Simulation summary

SrCrReO6 (P312)
functional: r2SCAN+U
CBM effective mass: 2.40 m0

C$_{16}$H$_{4}$F$_{6}$P$_{2}$O$_{2}$ (P$\bar{1}$)
functional: r2SCAN+D3(BJ)
CBM effective mass: 3.24 m0

GeTe$_{2}$ (P4$_{1}$2$_{1}$2)
functional: r2SCAN-L
CBM effective mass: 0.53 m0

GeMg$_{2}$O$_{8}$Si$_{2}$ (C2/m)
functional: PBEsol
CBM effective mass: 0.42 m0

CdMg$_{2}$SSe$_{3}$Zn (Amm2)
functional: r2SCAN+D3(BJ)-ATM
CBM effective mass: 0.18 m0

MgGeO3 (P21/m)
functional: HSE06+D3
CBM effective mass: 0.39 m0

CdP$_{2}$Si (I$\bar{4}$2d)
functional: r2SCAN
CBM effective mass: 0.36 m0

Ge$_{2}$Lu$_{2}$O$_{7}$ (C2/m)
functional: HISS
CBM effective mass: 0.42 m0

AgCl$_{4}$RbZn (P2$_{1}$/m)
functional: r2SCAN+rVV10
CBM effective mass: 0.42 m0

AtBa$_{2}$CsO$_{6}$ (R$\bar{3}$)
functional: PBEsol
CBM effective mass: 0.69 m0

K2PbAs2O7 (R32)
functional: r2SCAN
CBM effective mass: 0.53 m0

Bi$_{2}$S$_{6}$TbTl$_{3}$ (C2/m)
functional: r2SCAN+rVV10
CBM effective mass: 0.28 m0

Ba$_{2}$O$_{5}$RbTa (Immm)
functional: HSE06
CBM effective mass: 1.43 m0

CaAgTeF (P4/nmm), -0.5% uniaxial strain along [001]
functional: HSE06
CBM effective mass: 0.24 m0

Li$_{3}$O$_{8}$TiV$_{3}$ (C2/m)
functional: r2SCAN+U
CBM effective mass: 2.10 m0

CdHgMgSe$_{4}$Zn (Pmm2), 1/1 SL
functional: HSE06
CBM effective mass: 0.12 m0